Computed values

With derived from AMSET without the carriers' screening of phonons (r²SCAN's bands fitted to HSE06's, with spin-orbit coupling), and from the phonons' Boltzmann equation (r²SCAN), we obtain for Mg3ZnO4 (Pmn21) a p-type zT_max at 900 K with κ_lat extrapolated from 300 K of 0.0113.